First-principles data

Y₄Se₃S₂ (space group C2/m, #12)
functional: r2SCAN+rVV10
resistivity times mean free path along worst axis: 32.2 ×10⁻¹⁶ Ω m²

Ni₄NbZr₄P₄ (space group I4/m, #87)
functional: DFT-r2SCAN
colour CIELAB (L*): 73
colour CIELAB (a*): 3
colour CIELAB (b*): 2
colour CIELAB (C*): 3

BiAuPd₂ (space group P4/mmm, #123)
functional: DFT-r2SCAN
permittivity at 633 nm (ε1): -5.4
permittivity at 633 nm (ε2): 25

CuKTe (space group P6₃/mmc, #194)
functional: r2SCAN+rVV10
mean phonon frequency (K): 116 cm-1
mean phonon frequency (Cu): 124 cm-1
mean phonon frequency (Te): 105 cm-1

Cr₈TiHf₃ (space group P3m1, #156)
functional: DFT-r2SCAN
field gradient Vzz (Ti): 0.37 ×10²¹ V/m²
field gradient's asymmetry (Ti): 0.37
quadrupole coupling size (Ti): 2.20 MHz
highest NQR line (Ti): 0.466 MHz

Sr5Zn2In (space group I4/mcm)
functional: DFT-r2SCAN
mean Bader charge (Sr): 1.19 e
mean Bader charge (Zn): -1.53 e
mean Bader charge (In): -2.89 e

tetragonal PbTiO₃(100) on monoclinic SrNb₂O₆(011)
functional: r2SCAN+rVV10 with HSE06 band edges
valence offset (film less substrate): 1.27 eV
conduction offset (film less substrate): -0.38 eV

SrCa6Rh (space group C2/c)
functional: DFT-r2SCAN
volume: 40.2 Å³/atom

Ga₄InAg₃Sr₂ (space group P-4m2, #115)
functional: DFT-r2SCAN
plasma frequency: 5.22 eV
rms Fermi velocity: 7.51 ×10⁵ m/s
resistivity times mean free path: 13.9 ×10⁻¹⁶ Ω m²
lowest plasma frequency: 4.01 eV
highest plasma frequency: 5.73 eV
resistivity times mean free path along best axis: 11.3 ×10⁻¹⁶ Ω m²

TiPO₄ (space group C2/c, #15)
functional: r2SCAN+U
net magnetic moment: 0.17 μB/atom

Sc4V2O9 (space group P-3c1)
functional: the RPA on the spins' coupling (on r2SCAN+U's orbitals)
lead of parallel spins by the RPA: -7 meV per magnetic atom

alpha-SnO (space group P4/nmm), Ga on Sn's site next to Y on Sn's site
functional: DFT-HSE06
remark: shallow levels aren't counted
highest stable charge: 2 e
lowest stable charge: 0 e

Mg₅Be₃S₆Se₂ (space group P3m1, #156)
functional: DFT-PBEsol
lowest optical phonon at the zone centre (negative if imaginary): 24.35 cm⁻¹

Cs2TlYbF6 (space group Fm-3m)
functional: DFT-r2SCAN
magnetisation: 0.053 T

Al₇Ag (space group Fm-3m, #225)
functional: vdW-DF
volume: 17.4 Å³/atom

PdCo₃Cu₂Se₈ (space group R3m, #160)
functional: DFT-r2SCAN
plasma frequency: 2.80 eV
rms Fermi velocity: 3.29 ×10⁵ m/s
resistivity times mean free path: 21.8 ×10⁻¹⁶ Ω m²
lowest plasma frequency: 2.73 eV
highest plasma frequency: 2.94 eV
resistivity times mean free path along best axis: 20.8 ×10⁻¹⁶ Ω m²